First-principles data

When Ca2Ru2Ga3 (space group C2/m) is calculated with r2SCAN, the imaginary part of the interband dielectric function at 3 eV is 9.7 and the imaginary part of the interband dielectric function at 5 eV is 6.2.
When ThAsSe (space group P4/nmm) is calculated with r2SCAN, the imaginary part of the interband dielectric function at 0.5 eV is 6.9, the imaginary part of the interband dielectric function at 0.75 eV is 2.6, the imaginary part of the interband dielectric function at 1 eV is 2.1, the imaginary part of the interband dielectric function at 1.25 eV is 4.3, the imaginary part of the interband dielectric function at 1.5 eV is 3.9 and the imaginary part of the interband dielectric function at 2 eV is 3.7.
When Y₂Ir₄ZnGa₃ (space group P4̄m2) is calculated with r2SCAN, the imaginary part of the interband dielectric function at 0.5 eV is 35, the imaginary part of the interband dielectric function at 0.75 eV is 36, the imaginary part of the interband dielectric function at 1 eV is 32, the imaginary part of the interband dielectric function at 1.25 eV is 24, the imaginary part of the interband dielectric function at 1.5 eV is 26 and the imaginary part of the interband dielectric function at 2 eV is 24.
We ran r2SCAN on Ta₂IrAu (space group P4/mmm) and found that its imaginary part of the interband dielectric function at 0.5 eV is 55, its imaginary part of the interband dielectric function at 0.75 eV is 37, its imaginary part of the interband dielectric function at 1 eV is 32, its imaginary part of the interband dielectric function at 1.25 eV is 26, its imaginary part of the interband dielectric function at 1.5 eV is 22 and its imaginary part of the interband dielectric function at 2 eV is 19.
When La₂Ga₂Ge (space group C2/m) is calculated with r2SCAN, the imaginary part of the interband dielectric function at 0.5 eV is 49, the imaginary part of the interband dielectric function at 0.75 eV is 33, the imaginary part of the interband dielectric function at 1 eV is 23, the imaginary part of the interband dielectric function at 1.25 eV is 21, the imaginary part of the interband dielectric function at 1.5 eV is 21 and the imaginary part of the interband dielectric function at 2 eV is 17.
We ran r2SCAN on Y8C4O3 (space group C2/m) and found that its imaginary part of the interband dielectric function at 0.5 eV is 21, its imaginary part of the interband dielectric function at 0.75 eV is 21, its imaginary part of the interband dielectric function at 1 eV is 14, its imaginary part of the interband dielectric function at 1.25 eV is 12, its imaginary part of the interband dielectric function at 1.5 eV is 10 and its imaginary part of the interband dielectric function at 2 eV is 8.4.
When CaCu9Ge4 (space group I4/mcm) is calculated with r2SCAN, the imaginary part of the interband dielectric function at 0.5 eV is 35, the imaginary part of the interband dielectric function at 0.75 eV is 44, the imaginary part of the interband dielectric function at 1 eV is 50, the imaginary part of the interband dielectric function at 1.25 eV is 50, the imaginary part of the interband dielectric function at 1.5 eV is 40 and the imaginary part of the interband dielectric function at 2 eV is 30.
When YRuAl11 (space group C2/m) is calculated with r2SCAN, the imaginary part of the interband dielectric function at 3 eV is 19 and the imaginary part of the interband dielectric function at 5 eV is 6.6.